Computed values

At the LAK level, rhombohedral NaNCO (space group R3m) shows a unit cell volume (hexagonal axes, Z = 3) of 158.9 Å³. According to GGA-PBEsol, Na7CdBC57 (space group P1) has a unit cell volume of 744.5 Å³ and a number of atoms in the cell of 66. According to GGA-PBEsol, tetragonal Zr3GeO8 (space group I-42m) has a unit cell volume (Z = 2) of 261.0 Å³. According to GGA-PBEsol, orthorhombic YbNiGa (space group Pnma) has a unit cell volume of 203.2 Å³ and a number of atoms in the cell of 12.